First-principles data

Ga$_2$Se$_5$ (C2/m) was studied in r2SCAN+rVV10, where its volume of the conventional unit cell (Z = 2) equals 348.2 Å³ and its volume per atom equals 24.87 Å³. Within GGA-PBEsol, MnAl (Pm-3m) is found to have a unit cell volume (Z = 1) of 24.75 Å³. Within r2SCAN+rVV10, Ca$_3$In$_3$S$_3$ICl$_2$ (Cm) is found to have a unit-cell volume of 703.1 Å³ and a number of formula units Z of 2. ScBiO$_3$ (Pnma) was studied in r2SCAN+D3(BJ), where its cell volume (20 atoms) equals 258.9 Å³. Within SevenNet-l3i5 (machine-learned potential), Li3UO4 (I4/mmm) is found to have a unit cell volume (Z = 2) of 172.0 Å³. Within PBE+D3(BJ), diphosphorus trisulfide (Pnma) is found to have a cell volume V of 385.5 Å³ and a number of formula units Z of 4. TmLuS3 (R3) was studied in r²SCAN, where its unit cell volume (hexagonal axes) equals 746.7 Å³ and its number of atoms in the cell equals 30. Within optB88-vdW, NiCu$_3$Ag$_2$ (P$\bar{3}$m1) is found to have a unit cell volume (6 atoms) of 83.20 Å³.